With r²SCAN, we obtain for Cu₃TeS₃F (R3m) (remark: without LO-TO splitting) a maximum zone-center phonon frequency (no LO-TO splitting) of 359 1/cm. With r²SCAN+U, we obtain for Rb₂KNiF₆ (I4/mmm) (remark: has imaginary modes; without LO-TO splitting) a maximum zone-center phonon frequency (no LO-TO splitting) of 631 1/cm. With BEEF-vdW, we obtain for a thin film exposing the (010) face of Ca₂VO₄ (about 14 Å thick (on the ordered crystal's own axes), with Pb for the outermost Ca) a WF of 3.84 eV. With r²SCAN + SOC, we obtain for Ag₂InCl₅ (Cm) a SOC-induced valence-band spin splitting of 5 meV, a spin-splitting coefficient αVB of 0.10 eV Å and a spin splitting ΔCB of 0.00 meV.